Simulation summary

Formula  Symmetry  Method  Spectral extent of optical hyperbolicity [eV]  Average interband contribution to Im(ε) in the 800–2500 nm range
CaLaMg2Au4  R-3m  DFT-r2SCAN  0.00  28